Simulation summary

Within hybrid DFT (HSE06), a C dopant on an Al site in a-Al2O3 (remark: this method missed its lab check; a learned potential made the glass) is found to have a SD of vertical charge transition level from E_VBM across defect sites (q: 0 → +1) of 0.73 eV and a SD of vertical charge transition level from E_VBM across defect sites (q: 0 → -1) of 0.74 eV.

Within hybrid DFT (HSE06), Ag on Hf's site in amorphous HfO2 (remark: this method missed its lab check; a learned potential made the glass; only 3 of 6 sites gave a value) is found to have a SD of vertical charge transition level from E_VBM across defect sites (q: -1 → 0) of 0.24 eV.

Within hybrid DFT (HSE06), a Zr dopant on a Sn site in a-ZnSnO3 (remark: this method missed its lab check; a learned potential made the glass) is found to have a SD of vertical charge transition level from E_VBM across defect sites (q: +1 → 0) of 0.21 eV.

Within hybrid DFT (HSE06), a C dopant on a Si site in a-Si2N2O (remark: this method missed its lab check in oxides; a learned potential made the glass; often inside a band) is found to have a SD of vertical charge transition level from E_VBM across defect sites (q: -1 → -2) of 0.47 eV.

Within hybrid DFT (HSE06), an Ag interstitial defect in a-Nb2O5 (remark: this method missed its lab check; a learned potential made the glass) is found to have a SD of vertical charge transition level from E_VBM across defect sites (q: +2 → +1) of 0.38 eV.

A S dopant on an O site in a-Zr2Al2O7 was studied in hybrid DFT (HSE06) (remark: this method missed its lab check; a learned potential made the glass; only 3 of 6 sites gave a value), where its SD of vertical charge transition level from E_VBM across defect sites (q: +2 → +1) equals 0.34 eV.

A C dopant on an Al site in a-LaAlO3 was studied in hybrid DFT (HSE06) (remark: this method missed its lab check; a learned potential made the glass), where its SD of vertical charge transition level from E_VBM across defect sites (q: 0 → +1) equals 0.25 eV and its SD of vertical charge transition level from E_VBM across defect sites (q: -1 → 0) equals 0.30 eV.

Within hybrid DFT (HSE06), interstitial Ru in amorphous Si3N4 (remark: this method missed its lab check in oxides; a learned potential made the glass; often inside a band) is found to have a SD of vertical charge transition level from E_VBM across defect sites (q: +2 → +3) of 0.27 eV.

Within hybrid DFT (HSE06), a Hf dopant on an Al site in a-AlN (remark: this method missed its lab check in oxides; a learned potential made the glass) is found to have a SD of vertical charge transition level from E_VBM across defect sites (q: 0 → +1) of 0.42 eV.

A Mn dopant on a Si site in a-SiO2 was studied in hybrid DFT (HSE06) (remark: this method missed its lab check; a learned potential made the glass; HSE06 spreads holes too much in silica; often inside a band), where its SD of vertical charge transition level from E_VBM across defect sites (q: 0 → +1) equals 0.20 eV and its SD of vertical charge transition level from E_VBM across defect sites (q: -1 → -2) equals 0.19 eV.

Within hybrid DFT (HSE06), a H dopant on an O site in a-La2Si2O7 (remark: this method missed its lab check; a learned potential made the glass) is found to have a SD of vertical charge transition level from E_VBM across defect sites (q: 0 → +1) of 0.63 eV, a SD of vertical charge transition level from E_VBM across defect sites (q: 0 → -1) of 0.31 eV and a SD of vertical charge transition level from E_VBM across defect sites (q: -1 → 0) of 0.21 eV.

Within hybrid DFT (HSE06), a Hf dopant on a Sc site in a-Sc2O3 (remark: this method missed its lab check; a learned potential made the glass; only 2 of 6 sites gave a value) is found to have a SD of vertical charge transition level from E_VBM across defect sites (q: 0 → +1) of 0.13 eV.

A Nb dopant on a W site in a-WO3 was studied in hybrid DFT (HSE06) (remark: this method missed its lab check; a learned potential made the glass; only 2 of 6 sites gave a value), where its SD of vertical charge transition level from E_VBM across defect sites (q: -1 → 0) equals 0.02 eV.

Within hybrid DFT (HSE06), interstitial Ni in amorphous In2O3 (remark: this method missed its lab check; a learned potential made the glass) is found to have a SD of vertical charge transition level from E_VBM across defect sites (q: +3 → +2) of 0.30 eV.